DFT results

Fe₂(TeO₃)Cl₂ (P2₁/m) was studied in r2SCAN+U+rVV10, where its formation energy from the elements equals -1.32 eV per atom. Within r2SCAN+U+rVV10, CsPbMnCl₆ (P1) is found to have a manganese 3d band centre (filled states only, valence band top at zero) of -3.71 eV, a Cl 3p orbital occupancy per atom of 5.5 and a chlorine 3p band centre (filled states only, valence band top at zero) of -1.93 eV. Within HSE06+D3(BJ), GaGeS3 (P-31m) is found to have a formation energy from the elements of -0.57 eV per atom. ScMgAgAu (F4̄3m) was studied in DFT (r2SCAN), where its average QTAIM atomic volume of Sc equals 11.2 Å3, its average QTAIM atomic volume of Mg equals 6.1 Å3, its average QTAIM atomic volume of Ag equals 25.5 Å3 and its average QTAIM atomic volume of Au equals 31.3 Å3. SrPd₃Ga₉ (C2/m) was studied in DFT (r2SCAN), where its mean Bader effective charge Q_B of Sr equals 1.33 e, its mean Bader effective charge Q_B of Pd equals -0.68 e and its mean Bader effective charge Q_B of Ga equals 0.08 e. MnFePtNi (Pmmm) (under 1.5 GPa) was studied in TPSS, where its theoretical band gap E_g equals 0.00 eV. Within r2SCAN+D3(BJ)-ATM, SrMgSe₄ (I222) is found to have a softest optical mode frequency at q = 0 (negative if unstable) of 70.73 cm-1, a mean electronic dielectric constant ε_∞ of 6.826 and a polarization-averaged long-wavelength refractive index of 2.613. Sr₂CaSn₉ (P4/mmm) was studied in DFT (r2SCAN), where its elastic constant C11 equals 76.4 GPa, its elastic constant C12 equals 32.4 GPa, its elastic constant C13 equals 31.2 GPa, its elastic constant C33 equals 76.0 GPa, its elastic constant C44 equals 29.1 GPa and its elastic constant C66 equals 30.9 GPa. Within r2SCAN+rVV10, Rb₃Sc₂PaTe₆ (C2/m) is found to have a V/N of 35.1 Å³ per atom. Within r2SCAN+rVV10, TlTaSe₃ (Pnma) is found to have a volumetric mass density of 8.05 g/cm^3, an energy relative to competing phases of -12 meV per atom and an energy of cohesion of 4.52 eV per atom. Hf₃Cu₆Ga₅ (Immm) was studied in DFT (r2SCAN), where its imaginary dielectric function ε_2 (interband only) at 3 eV equals 12 and its imaginary dielectric function ε_2 (interband only) at 5 eV equals 11. hexagonal MgTe(112̄0) grown on monoclinic As₂Te₃(001) was studied in r2SCAN+rVV10 with HSE06 band edges, where its valence band offset E_v(MgTe) − E_v(As₂Te₃) equals -0.99 eV and its conduction band offset E_c(MgTe) − E_c(As₂Te₃) equals 1.46 eV. MoAl5 on 6H-SiC(000-1) was studied in r2SCAN with HSE06 band edges (remark: this method failed its lab check), where its electron barrier height equals 1.96 eV and its hole barrier height equals 0.95 eV. Within DFT (r2SCAN), LiIn₅Se₈ (R3̄m) is found to have a formation energy from the elements of -0.77 eV per atom. Sn₃BrCl₅ (C2/m) was studied in r2SCAN+rVV10, where its formation energy from the elements equals -1.08 eV per atom. Within PET-OMat-S (machine-learned potential), a (1 0 0)-oriented surface of AuSnBi₂ (Pmmn) (3.9 Å thick film) is found to have a surface energy per unit area of 0.32 J/m².